DFT results

Dy3CoGaSe7 in P63 was studied in DFT (r2SCAN), where its rms displacement along one axis at 0 K (Dy) equals 0.037 Å, its rms displacement along one axis at 0 K (Co) equals 0.050 Å, its rms displacement along one axis at 0 K (Ga) equals 0.042 Å and its rms displacement along one axis at 0 K (Se) equals 0.042 Å.
CaPd2PtB in P4mm, tetragonal was studied in DFT (r2SCAN), where its states at Fermi level with spin-orbit coupling equals 0.28 per eV per atom.
Within DFT (r2SCAN), Ca3Cu3(AsO4)4 in P2_1/c, monoclinic is found to have an electron mass (along b) of 4.7 m_e and an electron mass (at 7° from the normal to the ab plane) of 48 m_e.
When MnSeO4 (Pnma) is measured, the Néel temperature is 30 K (β, ZnSO4 type). MnSeO4 in Pnma was studied in r²SCAN+U, where its Neel temperature equals 36 K, its mean field temperature equals 44 K, its Curie Weiss temperature equals -44 K, its magnon bandwidth equals 4.7 meV and its fastest magnon speed equals 2.4 km/s.
Within r²SCAN+rVV10, Ba3GeI2 in Fddd, orthorhombic is found to have an elastic constant (C44) of 8.3 GPa, an elastic constant (C55) of 21.7 GPa and an elastic constant (C66) of 8.9 GPa.
Within r²SCAN+rVV10, GdYBr3 in C2/m, monoclinic is found to have a Neel temperature of 6.7 K, a mean field temperature of 60 K, a Curie Weiss temperature of -82 K, a magnon bandwidth of 3.6 meV and a fastest magnon speed of 1.6 km/s.
the Sb3O7F(010) surface in Cmmm, orthorhombic (terminated by Sb over O) was studied in DFT (r2SCAN), where its outer atoms move out from slab middle (Sb) equals -0.30 Å.
TiVF6 in I4/mmm, tetragonal (cell parameters taken from ZrVF6) was studied in rSCAN, where its largest spin moment on one atom equals 2.539 μB.
the alpha-tungstic oxide(101) surface in P4/nmm, tetragonal (terminated by a half layer of O over O, from the bulk band edges) was studied in DFT (r2SCAN), where its surface ionization energy equals 8.75 eV.
SrMgIn2Ga in I-4m2 was studied in DFT (r2SCAN), where its mean Bader basin volume (Sr) equals 21.6 Å³, its mean Bader basin volume (Mg) equals 8.3 Å³, its mean Bader basin volume (In) equals 36.8 Å³ and its mean Bader basin volume (Ga) equals 27.3 Å³.
Within DFT (r2SCAN), PdAs2 on 6H-SiC(000-1) is found to have an interface energy of 1.58 J/m².
The (11-23) surface of LaIr3Si7 in R-3c (ending in Si over Si and 2 Si, from the bulk band edges) was studied in DFT (r2SCAN), where its surface ionization energy equals 4.32 eV.